| compound | symmetry | system | functional | remark | result |
|---|---|---|---|---|---|
| Ag1 F6 In1 Zn1 | P-31c | - | r2SCAN | - | Ag RMS displacement per axis at 298 K 0.135 Å; Zn RMS displacement per axis at 298 K 0.126 Å; In RMS displacement per axis at 298 K 0.122 Å; F RMS displacement per axis at 298 K 0.151 Å |
| rhombohedral germanium monotelluride | - | point defect Mg<sub>i</sub>, in the growth regime where the defect forms most readily | r2SCAN+rVV10 with HSE06 band edges | further charges may be stable | formation energy for E<sub>F</sub> in the middle of the band gap 2.48 eV |
| Ga3 La4 | R-3 | - | r2SCAN | - | lanthanum 5d occupation number per atom 2.2; mean energy of the filled lanthanum 5d states measured from the Fermi level -1.65 eV; lanthanum 4f occupation number per atom 0.2; mean energy of the filled lanthanum 4f states measured from the Fermi level -0.83 eV; gallium 4s occupation number per atom 1.2; mean energy of the filled gallium 4s states measured from the Fermi level -5.76 eV |
| As1 Br2 Cl1 Sr3 | P4/mmm | - | PET-MAD-S 1.6 (machine-learned potential) | without LO-TO splitting | top zone-centre optical mode 169 1/cm |
| As2 La6 S1 Se3 | C2/m | - | r2SCAN+rVV10 | - | ρλ figure of merit along the worst transport axis 25.6 ×10⁻¹⁶ Ω m² |
| Ba3BiN | P63/mmc | - | r2SCAN+rVV10 | - | elastic stiffness constant C<sub>11</sub> 61.1 GPa; elastic stiffness constant C<sub>12</sub> 13.8 GPa; elastic stiffness constant C<sub>13</sub> 8.1 GPa; elastic stiffness constant C<sub>33</sub> 81.4 GPa; elastic stiffness constant C<sub>44</sub> 8.2 GPa |
| Mg3FeAl9Si5 | P-62m | - | r2SCAN | - | CIELAB lightness 81; a* value -2; CIELAB b* (+ yellow, − blue) -4; CIELAB chroma 5 |
| Co1 Ga1 Mn1 V1 | F-43m | j: 1.1, double counting: fixed, bands: r2scan, kelvin: 600 | r2SCAN+DMFT at 600 K with J = 1.1 eV and a fixed double counting | - | relative change in resistivity for a tenfold reduction in the assumed scattering rate 67 % |
| Ca2Ir2Ge | C2/c | - | r2SCAN | - | calcium 3d density of states at the Fermi energy per eV per calcium atom 0.091; iridium 5d density of states at the Fermi energy per eV per iridium atom 0.17; germanium 4s density of states at the Fermi energy per eV per germanium atom 0.016; germanium 4p density of states at the Fermi energy per eV per germanium atom 0.18 |
| Ca2 Ga6 Rh1 | C2/m | - | r2SCAN | metallic, and in good metals electrons carry most of the heat | Pugh's ductility index (B/G) 1.93; longitudinal acoustic velocity 4.71 km s⁻¹; S-wave velocity V<sub>S</sub> 2.61 km s⁻¹; Debye sound velocity v<sub>D</sub> 2.91 km s⁻¹; characteristic Debye temperature Θ 326 K; glass limit of κ<sub>lat</sub> 0.78 W/mK |
| PtCo5Al6 | Cmmm | - | PBEsol | - | unit-cell edge length a 4.051 Å; cell length b 12.15 Å; cell parameter along the c axis 5.754 Å; crystal density 7.639 g cm⁻³; mean nearest-neighbor separation 2.441 Å; mean nearest-neighbour (NN) distance of cobalt for a coordination number of 8 2.473 Å |
| Pb2HgO2F2 | C2/m | - | r2SCAN | - | hole mass 23° off [101] 1.0 m₀; hole mass 13° off [10−1] 2.0 m₀; m<sub>h</sub>* (∥ b) 5.0 m₀ |
| Cr2 Fe1 Pd9 | P4/mmm | - | r2SCAN | - | volume dependence of the magnetic moment, ∂ln m/∂ln V 0.47; K 172 GPa |
| Y2C3 | I-43d | holes | HSE06 + spin-orbit coupling | - | thermopower at room temperature for a doping level of 1e+18 cm⁻³ -11 μV/K; thermopower at room temperature for a doping level of 1e+19 cm⁻³ -10 μV/K; thermopower at room temperature for a doping level of 1e+20 cm⁻³ -4 μV/K; thermopower at room temperature for a doping level of 1e+21 cm⁻³ 39 μV/K |
| Ca1 Cu2 Si1 | P6<sub>3</sub>/mmc | - | PET-MAD-S 1.6 (machine-learned potential) | - | C44 21.64 GPa; polycrystalline Poisson's ratio ν (Hill average) 0.253; polycrystalline longitudinal elastic wave velocity v<sub>l</sub> 5.323 km s⁻¹; transverse elastic wave velocity in the polycrystal 3.061 km s⁻¹; θ<sub>D</sub> from the mean sound velocity 386.6 K |
| Hg1 In2 Se3 | R3m | - | r2SCAN+rVV10 | - | G 11 GPa; modulus of elasticity 30 GPa |
| Mg3Cu2Cd2P4 | P-3m1 | on the lattice of Mg3Cu2Zn2P4 | HSE06 | - | theoretical VBM–CBM gap 0.00 eV |
| In2 Ni1 Pd1 Pt2 Y2 | P3m1 | SL with (m, n) = (1, 1) | r2SCAN | - | crystal density 10.18 g cm⁻³; mean nearest-neighbor separation 2.772 Å; unit-cell edge length a 4.521 Å; cell parameter along the c axis 8.872 Å; mean nearest-neighbour (NN) distance of palladium for a coordination number of 11 2.952 Å; mean nearest-neighbour (NN) distance of nickel for a coordination number of 11 2.886 Å |
| manganese monoboride | I4<sub>1</sub>/amd | vanadium on the Mn site, on 1 of 16 sublattice sites | r2SCAN | - | ΔE<sub>sub</sub> -0.38 eV |
| Ge6 Ho4 Rh7 | Im-3m | - | r2SCAN | - | plasma energy ħω_p 2.9 eV; r.m.s. band velocity at the Fermi level 0.31 ×10⁶ m/s; D(E<sub>F</sub>) including both spins 0.54 per eV per atom; total e–ph coupling constant 0.36; electron–phonon transport coupling constant λ<sub>tr</sub> 0.38; phonon energy ħω where cumulative λ<sub>tr</sub>(ω) reaches λ<sub>tr</sub>/2 17 meV |
| Cu<sub>31</sub>Zr<sub>27</sub>Zn<sub>26</sub>Si<sub>16</sub> metallic glass | - | - | r2SCAN | a learned potential made the glass | mass per unit volume 6.971 g cm⁻³; energy of formation ΔE<sub>f</sub> -0.273 eV atom⁻¹ |
| WCoP2 | P63/mmc | - | r2SCAN | - | ratio of absorption cross-section to particle volume for a small sphere suspended in water at wavelengths of 400 to 700 nm 12 μm²/μm³; ratio of absorption cross-section to particle volume for a small sphere suspended in water at wavelengths of 700 to 1350 nm 4.9 μm²/μm³ |
| Rh1 Si1 Y2 | Amm2 | - | r2SCAN | - | crystal density 5.84 g cm⁻³; energy above the lowest-energy combination of other phases 31 meV per atom; E<sub>coh</sub> per atom 5.48 eV atom⁻¹; D(E<sub>F</sub>) 0.59 per eV per atom |
| Br6 K1 Mg1 V1 | C2/c | - | r2SCAN+U+rVV10 | - | effective electron mass in the a direction 4.4 m₀; electron effective mass m<sub>e</sub>* along the b direction 8.1 m₀ |